DFT results

LaSiF₇ (P2₁/c, no. 14), at 300 K
functional: r²SCAN
lattice thermal conductivity κ_L: 1.7 W/mK
isotopically pure lattice thermal conductivity: 1.7 W/mK
lattice thermal conductivity at a grain size of 100 nm: 1.4 W/mK
lattice thermal diffusivity (D_lat): 0.70 mm²/s
ρc_v: 2.39 MJ/(m³ K)
heat-capacity-weighted anharmonic linewidth (% of frequency): 3.8

insoluble anhydrite (calcium sulfate), sodium atom occupying a calcium lattice site (Na(Ca)), in the growth that favours it most
functional: r²SCAN with HSE06 band edges
remark: further charges may be stable
formation energy with the Fermi level at midgap: -1.25 eV

Tl₂PaCl₇ (C2/c, no. 15)
functional: r²SCAN+rVV10
shortest Pa–Cl distance: 2.58 angstrom
shortest Tl–Cl distance: 3.18 angstrom

B2 FeCo (Pm-3m)
functional: r²SCAN+rVV10
mass per unit volume: 8.42 g/cm^3
E_compound − E_competing phases: -21 meV per atom
cohesive energy: 5.18 eV/atom
total density of states (TDOS) at E_F: 0.32 per eV per atom
experiment: density 8.23 g/cm³ (wairauite, calculated from X-ray cell)

B1 KF(100) on top of spinel MgSc₂S₄(100)
functional: r²SCAN+rVV10 with HSE06 band edges
valence band discontinuity ΔE_v (positive if higher in KF): -2.63 eV
conduction band discontinuity ΔE_c (positive if higher in KF): 3.16 eV

Pd₃NiSi₃Ge (Pm, no. 6)
functional: r²SCAN
average DOS within approximately ±0.4 eV of the Fermi level: 0.280 states/eV per atom
formation energy referenced to the Pm phases of Pd₃NiGe₄ and Pd₃NiSi₄: 3.133 meV per atom

Sr2ZnGa2 (C2/m)
functional: r²SCAN
plasma frequency ω_p: 2.78 eV
square root of the mean-square Fermi velocity: 3.67 ×10⁵ m/s
electrical resistivity times electron MFP: 26.0 ×10⁻¹⁶ Ω m²
lowest plasma frequency ω_p: 2.29 eV
largest principal value of ω_p: 3.31 eV
product of resistivity and electron mean free path along the most favourable axis: 18.8 ×10⁻¹⁶ Ω m²

glassy Hf₀.₅₇La₀.₄₃O₁.₁₂₇N₀.₄₃₈
functional: r²SCAN+rVV10
remark: a learned potential made the glass
c_v (harmonic, 100 K): 0.132 kJ/(kg K)
c_v (harmonic, 150 K): 0.186 kJ/(kg K)
c_v (harmonic, 200 K): 0.227 kJ/(kg K)
c_v (harmonic, 250 K): 0.255 kJ/(kg K)
c_v (harmonic, 300 K): 0.276 kJ/(kg K)
c_v (harmonic, 400 K): 0.301 kJ/(kg K)

BaSr₂MgSi₂O₈ (P-3m1, no. 164), hydrogen interstitial (Hᵢ), in the growth that favours it most
functional: r²SCAN with HSE06 band edges
formation energy with the Fermi level at midgap: 1.15 eV

C₆H₉N₃O₂ (P2₁2₁2₁, no. 19)
functional: r²SCAN+rVV10
energy above the hull (EAH): 140 meV per atom
cohesive energy: 4.70 eV/atom
mass per unit volume: 1.54 g/cm^3

Ca₃MoN₃ (P6₃/m, no. 176)
functional: r²SCAN
electric field gradient V_zz at Ca: 3.40 ×10²¹ V/m²
(V_xx − V_yy)/V_zz at the Ca site: 0.28
modulus of the calcium nuclear quadrupole coupling e²Qq/h: 3.35 MHz
max. NQR freq. (Ca): 0.713 MHz
electric field gradient V_zz at Mo: 28.2 ×10²¹ V/m²
(V_xx − V_yy)/V_zz at the Mo site: 0.00

NaNbOBr4 (C2)
functional: r²SCAN+rVV10
formation energy from the elements: -1.6 eV/atom

YIr₆Ge₃Si (P-6m2, no. 187), neutral antisite silicon on the germanium sublattice (Si(Ge)), 33-atom cell, from the pure elements
functional: GGA-PBEsol
formation energy: -0.9 eV

Ta₃TiC₄, (11-20) surface slab, about 8 Å thick ({110} on the underlying cubic axes)
functional: r²SCAN
WF: 3.9 eV

Rb₂O₂ (rubidium peroxide) (Immm, no. 71)
functional: HSE
mean atomic volume: 22 Å³/atom

Hf₂AuAl (I4/mmm, no. 139)
functional: PET-MAD-S 1.6 (machine-learned potential)
mean atomic volume: 18 Å³/atom

ZnInGaSe3S (P1)
functional: r²SCAN and r²SCAN+rVV10
static dielectric constant ε_0: 10

Cu₂CdSiSe₂S₂ (Fmm2, no. 42)
functional: r²SCAN
remark: signs depend on the cell's orientation
piezoelectric matrix element e15 (stress-charge form): -0.21 C m⁻²
piezoelectric matrix element e24 (stress-charge form): 0.28 C m⁻²
piezoelectric matrix element e31 (stress-charge form): -0.05 C m⁻²
piezoelectric matrix element e32 (stress-charge form): 0.23 C m⁻²
piezoelectric matrix element e33 (stress-charge form): 0.16 C m⁻²

CaMn2O4 (I41/a)
functional: r²SCAN+U
on-site magnetic moment m_Mn: 3.32 μ_B
experiment: CaMn2O4 (orthorhombic, Pbcm): ordered moment 3.6 μB (for Mn, 4.2 K)

cavoite (CaV₃O₇)
functional: r²SCAN+U
paramagnetic Curie–Weiss temperature: 16 K

WO(P₂O₇) (C2/m, no. 12), oxygen interstitial (Oᵢ), in the growth that favours it most
functional: r²SCAN+rVV10 with HSE06 band edges
ΔE_f(q = +1) with the Fermi energy at the VBM: 1.20 eV
ΔE_f(q = 0) with the Fermi energy at the VBM: 2.44 eV
ΔE_f(q = -1) with the Fermi energy at the VBM: 6.20 eV
ΔE_f(q = -2) with the Fermi energy at the VBM: 8.39 eV

delafossite LaCuO₂, conduction electrons
functional: PBEsol on HSE06 bands
remark: Along at least one direction, the mobility isn't converged; The power factor isn't converged with the carriers' mesh of wavevectors
drift mobility along the a axis at room temperature: 37 cm²/Vs
drift mobility along the c axis at room temperature: 25 cm²/Vs

BaMg2S3 (Immm)
functional: BLYP
formation energy from the elements: -1.9 eV/atom

Ag₂SnTeS₂ (Cmc2₁, no. 36), hole transport
functional: HSE06+SOC
thermopower at 600 K for a doping level of 1e+18 cm⁻³: 622 μV/K
thermopower at 600 K for a doping level of 1e+19 cm⁻³: 426 μV/K
thermopower at 600 K for a doping level of 1e+20 cm⁻³: 239 μV/K
thermopower at 600 K for a doping level of 1e+21 cm⁻³: 95 μV/K

InAl₂GaN₂Sb₂ (Pm, no. 6)
functional: GGA-PBEsol
compression modulus: 83 GPa

W₂CoRh₅ (Amm2, no. 38)
functional: r²SCAN
electronic density of states N(E_F) with SO coupling: 0.49 per eV per atom
spin-orbit-corrected cohesive energy E_coh: 5.97 eV/atom

HfSiO₄ (hafnium silicate) (I4₁/amd, no. 141), ruthenium diffusing interstitially, zircon-type, q=+1, unpaired electrons: 1
functional: HSE
remark: If the spin changes on the way, to 3 unpaired electrons, the barrier in r2SCAN could be as low as 1.05 eV; If the spin changes on the way, to 3 unpaired electrons, the barrier in HSE06 could be as low as 1.08 eV
E_m along [0 0 1]: 1.44 eV

Li₂NiO₂ (Immm, no. 71), at 600 K
functional: r²SCAN+U
v_median of heat carriers along the axis of smallest κ: 2.6 km s⁻¹
median relaxation time of heat-carrying phonons along the lowest-κ direction: 5.3 ps

Ca₄Bi₂N (I4/mmm, no. 139)
functional: r²SCAN+rVV10
plasma frequency ω_p: 2.46 eV
square root of the mean-square Fermi velocity: 3.92 ×10⁵ m/s
electrical resistivity times electron MFP: 33.7 ×10⁻¹⁶ Ω m²
lowest plasma frequency ω_p: 2.12 eV
largest principal value of ω_p: 2.61 eV
product of resistivity and electron mean free path along the most favourable axis: 29.8 ×10⁻¹⁶ Ω m²

monoclinic bismuth titanate
functional: r²SCAN
vibrational contribution to the free energy at 50 K: 58 meV per atom
vibrational contribution to the free energy at 100 K: 56 meV per atom
vibrational contribution to the free energy at 200 K: 44 meV per atom
vibrational contribution to the free energy at 298 K: 23 meV per atom
vibrational contribution to the free energy at 600 K: -76 meV per atom
vibrational contribution to the free energy at 1000 K: -265 meV per atom

TiRuP (P-62m, no. 189)
functional: r²SCAN
remark: without LO-TO splitting
highest optical phonon frequency at Γ: 408 cm^-1

alpha-BeI2 (Ibam), interstitial H, in the growth that favours it most
functional: r²SCAN+rVV10 with HSE06 band edges
formation energy with the Fermi level at midgap: 1.51 eV